First-principles data

According to r2SCAN+rVV10, K(110) on Ta2C(0001) (anti-CdI2 structure) has an interface separation energy of 1.20 J/m^2, a work of adhesion W_ad (at most 2γ_metal) of 0.26 J/m^2, a Young contact angle θ_Y of 0 deg and a separation between the metal and substrate slabs of 3.21 Å. According to r2SCAN+rVV10, C2/m Sr2Ru3O10(110) on C2/m TiO(20-1) has a work of separation per unit area of 5.29 J/m^2, a shortest distance across the interface of 1.71 Å and a work function difference (Sr₂Ru₃O₁₀ minus TiO) of 2.48 eV. According to r2SCAN+rVV10, Cr₅B₃(112) [I4/mcm] deposited on Bi₂O₂S(110) [Pnnm] (remark: this method failed a lab check: work of separation) has a work of separation per unit area of 2.84 J/m^2. According to r2SCAN+rVV10, La(111) on Sc2Si2O7(111) (thortveitite structure) (remark: this method failed its lab check) has an interface separation energy of 1.70 J/m^2, a work of adhesion W_ad (at most 2γ_metal) of 1.70 J/m^2 and a Young contact angle θ_Y of 4 deg. At the r2SCAN+rVV10 level, Pd(111)/Hf-terminated SrHfO₃(101) (orthorhombic perovskite type) (remark: this method failed a lab check: a work of adhesion's change between two substrates) shows an interface separation energy of 1.48 J/m^2, a work of adhesion W_ad (at most 2γ_metal) of 1.48 J/m^2 and a Young contact angle θ_Y of 103 deg. According to r2SCAN+rVV10, KDyS₂(101̄4) [R3̄m] deposited on InP(110) [F4̄3m] has a work of separation per unit area of 0.648 J/m^2, a shortest distance across the interface of 2.67 Å and an interface dipole potential of -1.46 eV. At the r2SCAN+rVV10 level, Na(100) [Im3̄m] deposited on TiSi₂(001) [Cmcm], coincidence cell 4 shows a work of separation per unit area of 0.864 J/m^2, a shortest distance across the interface of 2.82 Å and a work function difference (Na minus TiSi₂) of -1.92 eV. At the r2SCAN+rVV10 level, Mg₂GeO₄(110) [Fd3̄m] deposited on ZnFe₂O₄(110) [Fd3̄m] shows a work of separation per unit area of 3.78 J/m^2, a shortest distance across the interface of 1.77 Å and an interface dipole potential of 0.0590 eV. At the r2SCAN+rVV10 level, CuAlS₂(101) [I4̄2d] deposited on LaTaO₄(100) [P2₁/c] shows a work of separation per unit area of 0.64 J/m^2, a shortest distance across the interface of 1.76 Å and an interface dipole potential of 0.75 eV. At the r2SCAN+rVV10 level, P212121 KAs(001) on P21/c TaON(11-1) shows a work of separation per unit area of 0.500 J/m^2, a shortest distance across the interface of 2.67 Å and an interface dipole potential of -2.23 eV. According to r2SCAN+rVV10, Ni₃Sn₄(001) [C2/m] deposited on Cu₂HgSiTe₄(001) [I4̄2m] (remark: this method failed a lab check: work of separation) has a work of separation per unit area of 0.878 J/m^2. At the r2SCAN+rVV10 level, TaBO₄(100) [I4₁/amd] deposited on Rb₂Te(110) [Fm3̄m] shows a work of separation per unit area of 0.65 J/m^2, a shortest distance across the interface of 2.63 Å and an interface dipole potential of 2.43 eV. At the r2SCAN+rVV10 level, ZrB₁₂(111) [Fm3̄m] deposited on HfO₂(111) [Fm3̄m], coincidence cell 3 (remark: this method failed a lab check: work of separation) shows a work of separation per unit area of 1.75 J/m^2. According to r2SCAN+rVV10, Cu(111) on TaN(11−20) (ε-TaN structure) has an interface separation energy of 2.04 J/m^2, a work of adhesion W_ad (at most 2γ_metal) of 2.04 J/m^2, a Young contact angle θ_Y of 84 deg and a separation between the metal and substrate slabs of 1.98 Å. At the r2SCAN+rVV10 level, Be(0001)/Re-terminated ReB₂(0001) (rhenium diboride type) shows an interface separation energy of 4.76 J/m^2, a work of adhesion W_ad (at most 2γ_metal) of 3.99 J/m^2, a Young contact angle θ_Y of 0 deg and a separation between the metal and substrate slabs of 1.82 Å. At the r2SCAN+rVV10 level, Cmc21 K2Se3(010) on Cmm2 V2MoO8(010) shows a work of separation per unit area of 0.73 J/m^2 and a shortest distance across the interface of 2.56 Å. At the r2SCAN+rVV10 level, ZnSe(100) [F4̄3m] deposited on MgIn₂S₄(100) [Fd3̄m] shows a work of separation per unit area of 1.64 J/m^2, a shortest distance across the interface of 2.31 Å and an interface dipole potential of 0.44 eV. At the r2SCAN+rVV10 level, TaIr₃(110) [Pm3̄m] deposited on KMgH₃(110) [Pm3̄m] (remark: this method failed a lab check: work of separation) shows a work of separation per unit area of 2.30 J/m^2. According to r2SCAN+rVV10, I4/mmm WSi2(101) on P-6m2 LiPd(10-11) has a work of separation per unit area of 2.86 J/m^2, a shortest distance across the interface of 2.34 Å and a work function difference (WSi₂ minus LiPd) of 1.49 eV. At the r2SCAN+rVV10 level, Fm-3m NaF(100) on P-3m1 HfS2(0001) shows a work of separation per unit area of 0.24 J/m^2, a shortest distance across the interface of 3.00 Å and an interface dipole potential of -0.47 eV. According to r2SCAN+rVV10, ZrC(100) [Fm3̄m] deposited on ZrB₁₂(100) [Fm3̄m] has a work of separation per unit area of 3.15 J/m^2, a shortest distance across the interface of 1.56 Å and a work function difference (ZrC minus ZrB₁₂) of -0.957 eV. According to r2SCAN+rVV10, Nb₃S₄(112̄0) [P6₃/m] deposited on GaGeTe(0001) [R3̄m] (remark: this method failed a lab check: work of separation) has a work of separation per unit area of 0.27 J/m^2. At the r2SCAN+rVV10 level, TaN(101̄0) [P6̄m2] deposited on ZnSe(110) [F4̄3m] (remark: this method failed a lab check: work of separation) shows a work of separation per unit area of 0.344 J/m^2. At the r2SCAN+rVV10 level, Ti₃Al(101̄0) [P6₃/mmc] deposited on ZrTe₅(010) [Cmcm] shows a work of separation per unit area of 1.95 J/m^2, a shortest distance across the interface of 2.59 Å and a work function difference (Ti₃Al minus ZrTe₅) of -0.82 eV. According to r2SCAN+rVV10, MoS₂(0001) [P6₃/mmc] deposited on SrNiF₆(112̄0) [R3̄m] has a work of separation per unit area of 0.35 J/m^2, a shortest distance across the interface of 2.83 Å and an interface dipole potential of -1.95 eV. At the r2SCAN+rVV10 level, YNbO₄(010) [C2/c] deposited on Ga₂O₃(011̄2) [R3̄c] shows a work of separation per unit area of 2.10 J/m^2, a shortest distance across the interface of 1.94 Å and an interface dipole potential of -0.24 eV. At the r2SCAN+rVV10 level, KO(111) [Cmce] deposited on GaAs(111)B [F4̄3m], coincidence cell 2 shows a work of separation per unit area of 0.826 J/m^2, a shortest distance across the interface of 1.88 Å and an interface dipole potential of -2.82 eV. At the r2SCAN+rVV10 level, Ar(111) [Fm3̄m] deposited on ZnO(0001)B [P6₃mc], coincidence cell 3 shows a work of separation per unit area of 0.211 J/m^2, a shortest distance across the interface of 2.83 Å and an interface dipole potential of 0.0216 eV. At the r2SCAN+rVV10 level, BeTe(110) [F4̄3m] deposited on BN(110) [F4̄3m] shows a work of separation per unit area of 0.09 J/m^2, a shortest distance across the interface of 1.74 Å and an interface dipole potential of 0.76 eV. According to r2SCAN+rVV10, Sr(0001) [P6₃/mmc] deposited on VN(100) [Fm3̄m] has a work of separation per unit area of 1.47 J/m^2, a shortest distance across the interface of 2.55 Å and a work function difference (Sr minus VN) of -0.84 eV. At the r2SCAN+rVV10 level, Nb(110)/YF₃(001) (β-YF3 type) (remark: this method failed a lab check: a work of adhesion's change between two substrates) shows an interface separation energy of 1.05 J/m^2, a work of adhesion W_ad (at most 2γ_metal) of 1.05 J/m^2 and a Young contact angle θ_Y of 125 deg. According to r2SCAN+rVV10, LuPd(110) [Pm3̄m] deposited on V₈N(100) [P4₂/mnm] has a work of separation per unit area of 3.44 J/m^2, a shortest distance across the interface of 2.60 Å and a work function difference (LuPd minus V₈N) of -1.33 eV.